When glassy S0.68Ge0.32 is calculated with HSE (remark: a learned potential made the glass), the calculated energy gap excluding band tails is 2.993 eV.